Computed values

r²SCAN with spin–orbit coupling gives Hf2RuPdSb2 in I-42d (remark: The undoped crystal's own electrons and holes change the coefficient by 10 μV/K or more up to 10¹⁸ per cm³ at 900 K, and the second set's often at heavier doping and lower temperature too. Those values hang on the gap, and on giving electrons and holes the same relaxation time. HSE06 gives these bands a gap of 1.12 eV) a undoped Seebeck coefficient (a, 600 K) of 70 μV/K, a undoped Seebeck coefficient (a, 900 K) of 32 μV/K, a undoped Seebeck coefficient (c, 600 K) of 372 μV/K and a undoped Seebeck coefficient (c, 900 K) of 253 μV/K.

HSE06 with spin–orbit coupling predicts that CrB-type vanadium monoboride has a undoped Seebeck coefficient (c, 300 K) of -16 μV/K, a undoped Seebeck coefficient (c, 600 K) of -26 μV/K and a undoped Seebeck coefficient (c, 900 K) of -32 μV/K.

r²SCAN with spin–orbit coupling gives AgSn2As3 in Cc (remark: The undoped crystal's own electrons and holes change the coefficient by 10 μV/K or more up to 10¹⁹ per cm³ at 300 K, up to 10²⁰ at 600 K and up to 10²⁰ at 900 K, and the second set's often at heavier doping and lower temperature too. Those values, of which some even have their sign reversed, hang on the overlap, and on giving electrons and holes the same relaxation time. r2SCAN can close a real gap. HSE06 gives these bands a gap of 0.04 eV) a undoped Seebeck coefficient (third, 300 K) of -5 μV/K, a undoped Seebeck coefficient (third, 600 K) of -52 μV/K and a undoped Seebeck coefficient (third, 900 K) of -84 μV/K.

r²SCAN with spin–orbit coupling gives S₈Sn₃Te in R-3m, no. 166 (remark: The undoped crystal's own electrons and holes change the coefficient by 10 μV/K or more up to 10¹⁹ per cm³ at 600 K and up to 10¹⁹ at 900 K, and the second set's often at heavier doping and lower temperature too. Those values, of which some even have their sign reversed, hang on the gap, and on giving electrons and holes the same relaxation time. r2SCAN usually makes a gap too narrow. HSE06 gives these bands a gap of 0.96 eV) a undoped Seebeck coefficient (a, 300 K) of -183 μV/K, a undoped Seebeck coefficient (a, 600 K) of -101 μV/K, a undoped Seebeck coefficient (a, 900 K) of -78 μV/K, a undoped Seebeck coefficient (c, 300 K) of -642 μV/K, a undoped Seebeck coefficient (c, 600 K) of -347 μV/K and a undoped Seebeck coefficient (c, 900 K) of -254 μV/K.

r²SCAN with spin–orbit coupling predicts that Ga₂SnTe in I-42d, no. 122 (remark: The undoped crystal's own electrons and holes change the coefficient by 10 μV/K or more up to 10¹⁹ per cm³ at 600 K and up to 10¹⁹ at 900 K, and the second set's often at heavier doping and lower temperature too. Those values, of which some even have their sign reversed, hang on the gap, and on giving electrons and holes the same relaxation time. r2SCAN usually makes a gap too narrow. HSE06 gives these bands a gap of 0.56 eV) has a undoped Seebeck coefficient (300 K) of -291 μV/K, a undoped Seebeck coefficient (600 K) of -170 μV/K and a undoped Seebeck coefficient (900 K) of -175 μV/K.

r²SCAN with spin–orbit coupling predicts that Bi₂Ge₂Te₅ in R3m, no. 160 (remark: The undoped crystal's own electrons and holes change the coefficient by 10 μV/K or more up to 10¹⁹ per cm³ at 300 K, up to 10²⁰ at 600 K and up to 10²⁰ at 900 K, and the second set's often at heavier doping and lower temperature too. Those values, of which some even have their sign reversed, hang on the overlap, and on giving electrons and holes the same relaxation time. r2SCAN can close a real gap. HSE06 gives these bands no gap) has a undoped Seebeck coefficient (300 K) of 45 μV/K, a undoped Seebeck coefficient (600 K) of -4 μV/K and a undoped Seebeck coefficient (900 K) of -27 μV/K.

HSE06 with spin–orbit coupling predicts that AgS₃ScSr in P2₁/m, no. 11 has a undoped Seebeck coefficient (second, 900 K) of -781 μV/K and a undoped Seebeck coefficient (third, 900 K) of -404 μV/K.

r²SCAN with spin–orbit coupling gives kesterite copper magnesium tin selenide (remark: The undoped crystal's own electrons and holes change the coefficient by 10 μV/K or more up to 10¹⁸ per cm³ at 300 K, up to 10¹⁹ at 600 K and up to 10²⁰ at 900 K, and the second set's often at heavier doping and lower temperature too. Those values, of which some even have their sign reversed, hang on the gap, and on giving electrons and holes the same relaxation time. r2SCAN usually makes a gap too narrow. HSE06 gives these bands a gap of 0.93 eV) a undoped Seebeck coefficient (300 K) of -323 μV/K, a undoped Seebeck coefficient (600 K) of -161 μV/K and a undoped Seebeck coefficient (900 K) of -126 μV/K.

HSE06 with spin–orbit coupling gives SrMgGe in Pnma a undoped Seebeck coefficient (a, 300 K) of 329 μV/K, a undoped Seebeck coefficient (a, 600 K) of 119 μV/K, a undoped Seebeck coefficient (a, 900 K) of 49 μV/K, a undoped Seebeck coefficient (b, 300 K) of -554 μV/K, a undoped Seebeck coefficient (b, 600 K) of -295 μV/K and a undoped Seebeck coefficient (b, 900 K) of -189 μV/K.

HSE06 with spin–orbit coupling predicts that Cd2TeSe in P-4m2 has a undoped Seebeck coefficient (600 K) of -669 μV/K and a undoped Seebeck coefficient (900 K) of -443 μV/K.

r²SCAN with spin–orbit coupling gives ordered Mg₀.₅Hg₀.₅Te in I-42d, no. 122 a undoped Seebeck coefficient (600 K) of -574 μV/K and a undoped Seebeck coefficient (900 K) of -368 μV/K.

r²SCAN with spin–orbit coupling predicts that antiperovskite Sc3AlC in Pm-3m (remark: The undoped crystal's own electrons and holes change the coefficient by 10 μV/K or more up to 10²⁰ per cm³ at 300 K, up to 10²¹ at 600 K and up to 10²¹ at 900 K, and the second set's often at heavier doping and lower temperature too. Those values, of which some even have their sign reversed, hang on the overlap, and on giving electrons and holes the same relaxation time. r2SCAN can close a real gap. HSE06 gives these bands no gap) has a undoped Seebeck coefficient (300 K) of -33 μV/K, a undoped Seebeck coefficient (600 K) of -31 μV/K and a undoped Seebeck coefficient (900 K) of -22 μV/K.

r²SCAN with spin–orbit coupling predicts that AgBa₂O₆Sb in I4/m, no. 87 (remark: The undoped crystal's own electrons and holes change the coefficient by 10 μV/K or more up to 10¹⁸ per cm³ at 600 K and up to 10²⁰ at 900 K, and the second set's often at heavier doping and lower temperature too. Those values, of which some even have their sign reversed, hang on the gap, and on giving electrons and holes the same relaxation time. r2SCAN usually makes a gap too narrow. HSE06 gives these bands a gap of 1.86 eV) has a undoped Seebeck coefficient (600 K) of -226 μV/K and a undoped Seebeck coefficient (900 K) of -200 μV/K.

HSE06 with spin–orbit coupling gives ordered CuGa₀.₅Al₀.₅Te₂ in I-42m, no. 121 a undoped Seebeck coefficient (600 K) of -284 μV/K and a undoped Seebeck coefficient (900 K) of -198 μV/K.

r²SCAN with spin–orbit coupling predicts that N₂WZn in P6₃mc, no. 186 (remark: The undoped crystal's own electrons and holes change the coefficient by 10 μV/K or more up to 10¹⁹ per cm³ at 300 K, up to 10²⁰ at 600 K and up to 10²⁰ at 900 K, and the second set's often at heavier doping and lower temperature too. Those values, of which some even have their sign reversed, hang on the overlap, and on giving electrons and holes the same relaxation time. r2SCAN can close a real gap. HSE06 gives these bands a gap of 0.35 eV) has a undoped Seebeck coefficient (300 K) of -62 μV/K, a undoped Seebeck coefficient (600 K) of -80 μV/K and a undoped Seebeck coefficient (900 K) of -80 μV/K.

r²SCAN with spin–orbit coupling predicts that BiO₄Y in I4₁/a, no. 88 (remark: The undoped crystal's own electrons and holes change the coefficient by 10 μV/K or more up to 10¹⁸ per cm³ at 900 K, and the second set's often at heavier doping and lower temperature too. Those values hang on the gap, and on giving electrons and holes the same relaxation time. r2SCAN usually makes a gap too narrow. HSE06 gives these bands a gap of 2.52 eV) has a undoped Seebeck coefficient (a, 900 K) of -706 μV/K and a undoped Seebeck coefficient (c, 900 K) of -598 μV/K.

HSE06 with spin–orbit coupling gives Ba8Bi4O17 in P1 a undoped Seebeck coefficient (best conducting, 900 K) of -143 μV/K, a undoped Seebeck coefficient (second, 900 K) of -88 μV/K and a undoped Seebeck coefficient (third, 900 K) of 184 μV/K.

r²SCAN with spin–orbit coupling gives pilsenite (Bi4Te3) in R-3m (remark: The undoped crystal's own electrons and holes change the coefficient by 10 μV/K or more up to 10¹⁹ per cm³ at 300 K, up to 10²⁰ at 600 K and up to 10²⁰ at 900 K, and the second set's often at heavier doping and lower temperature too. Those values, of which some even have their sign reversed, hang on the overlap, and on giving electrons and holes the same relaxation time. r2SCAN can close a real gap) a undoped Seebeck coefficient (300 K) of -92 μV/K, a undoped Seebeck coefficient (600 K) of -73 μV/K and a undoped Seebeck coefficient (900 K) of -54 μV/K.

r²SCAN with spin–orbit coupling gives Cu2BeGeS4 in I-42m (remark: The undoped crystal's own electrons and holes change the coefficient by 10 μV/K or more up to 10¹⁸ per cm³ at 600 K and up to 10¹⁹ at 900 K, and the second set's often at heavier doping and lower temperature too. Those values, of which some even have their sign reversed, hang on the gap, and on giving electrons and holes the same relaxation time. r2SCAN usually makes a gap too narrow. HSE06 gives these bands a gap of 1.53 eV) a undoped Seebeck coefficient (a, 600 K) of -285 μV/K, a undoped Seebeck coefficient (a, 900 K) of -220 μV/K, a undoped Seebeck coefficient (c, 600 K) of 260 μV/K and a undoped Seebeck coefficient (c, 900 K) of 244 μV/K.

r²SCAN with spin–orbit coupling gives kesterite Ag₂GeS₄Zn a undoped Seebeck coefficient (a, 900 K) of -594 μV/K and a undoped Seebeck coefficient (c, 900 K) of -657 μV/K.

HSE06 with spin–orbit coupling predicts that bismuth telluride iodide in P3m1, no. 156 has a undoped Seebeck coefficient (300 K) of -136 μV/K, a undoped Seebeck coefficient (600 K) of -91 μV/K and a undoped Seebeck coefficient (900 K) of -75 μV/K.

HSE06 predicts that Sb8Se9S3 in P-1 has a undoped Seebeck coefficient (best conducting, 900 K) of -719 μV/K, a undoped Seebeck coefficient (second, 900 K) of -84 μV/K and a undoped Seebeck coefficient (third, 900 K) of -103 μV/K.

r²SCAN with spin–orbit coupling gives Ga2TeSe2 in Cc a undoped Seebeck coefficient (best conducting, 900 K) of -237 μV/K, a undoped Seebeck coefficient (second, 900 K) of -337 μV/K and a undoped Seebeck coefficient (third, 900 K) of -827 μV/K.

HSE06 with spin–orbit coupling predicts that BeZnSn2As4 in I-4 has a undoped Seebeck coefficient (a, 600 K) of -416 μV/K, a undoped Seebeck coefficient (a, 900 K) of -250 μV/K, a undoped Seebeck coefficient (c, 600 K) of -209 μV/K and a undoped Seebeck coefficient (c, 900 K) of -3 μV/K.

HSE06 with spin–orbit coupling gives Ag2Ga2Te3Se in C2 a undoped Seebeck coefficient (best conducting, 600 K) of -570 μV/K, a undoped Seebeck coefficient (best conducting, 900 K) of -422 μV/K, a undoped Seebeck coefficient (second, 600 K) of -614 μV/K, a undoped Seebeck coefficient (second, 900 K) of -384 μV/K, a undoped Seebeck coefficient (third, 600 K) of -637 μV/K and a undoped Seebeck coefficient (third, 900 K) of -415 μV/K.

HSE06 with spin–orbit coupling gives GaGePSr₂ in P2₁/m, no. 11 a undoped Seebeck coefficient (best conducting, 300 K) of 397 μV/K, a undoped Seebeck coefficient (best conducting, 600 K) of 214 μV/K, a undoped Seebeck coefficient (best conducting, 900 K) of 149 μV/K, a undoped Seebeck coefficient (second, 300 K) of -376 μV/K, a undoped Seebeck coefficient (second, 600 K) of -219 μV/K and a undoped Seebeck coefficient (second, 900 K) of -150 μV/K.

HSE06 with spin–orbit coupling gives Cu2CrS4 in I-42m a undoped Seebeck coefficient (600 K) of 538 μV/K and a undoped Seebeck coefficient (900 K) of 428 μV/K.

r²SCAN with spin–orbit coupling predicts that CuGaSeTe in Cc, no. 9 (remark: The undoped crystal's own electrons and holes change the coefficient by 10 μV/K or more up to 10¹⁹ per cm³ at 900 K, and the second set's often at heavier doping and lower temperature too. Those values hang on the gap, and on giving electrons and holes the same relaxation time. r2SCAN usually makes a gap too narrow. HSE06 gives these bands a gap of 1.26 eV) has a undoped Seebeck coefficient (300 K) of -728 μV/K, a undoped Seebeck coefficient (600 K) of -376 μV/K and a undoped Seebeck coefficient (900 K) of -254 μV/K.

r²SCAN with spin–orbit coupling gives chalcopyrite BeSiAs2 in I-42d a undoped Seebeck coefficient (600 K) of -64 μV/K and a undoped Seebeck coefficient (900 K) of -34 μV/K.

r²SCAN with spin–orbit coupling predicts that ordered Bi₂Se₁.₅S₁.₅ in Pmc2₁, no. 26 (remark: The undoped crystal's own electrons and holes change the coefficient by 10 μV/K or more up to 10¹⁹ per cm³ at 900 K, and the second set's often at heavier doping and lower temperature too. Those values hang on the gap, and on giving electrons and holes the same relaxation time. r2SCAN usually makes a gap too narrow. HSE06 gives these bands a gap of 1.11 eV) has a undoped Seebeck coefficient (a, 600 K) of -254 μV/K, a undoped Seebeck coefficient (a, 900 K) of -242 μV/K, a undoped Seebeck coefficient (b, 600 K) of -114 μV/K, a undoped Seebeck coefficient (b, 900 K) of -124 μV/K, a undoped Seebeck coefficient (c, 600 K) of -473 μV/K and a undoped Seebeck coefficient (c, 900 K) of -333 μV/K.

HSE06 with spin–orbit coupling predicts that cobalt diphosphide in P2₁/c, no. 14 has a undoped Seebeck coefficient (best conducting, 600 K) of 130 μV/K, a undoped Seebeck coefficient (best conducting, 900 K) of -3 μV/K, a undoped Seebeck coefficient (second, 600 K) of 167 μV/K, a undoped Seebeck coefficient (second, 900 K) of 218 μV/K, a undoped Seebeck coefficient (third, 600 K) of 423 μV/K and a undoped Seebeck coefficient (third, 900 K) of 324 μV/K.

HSE06 with spin–orbit coupling gives In3AlSb4 in I-42m a undoped Seebeck coefficient (600 K) of -394 μV/K and a undoped Seebeck coefficient (900 K) of -272 μV/K.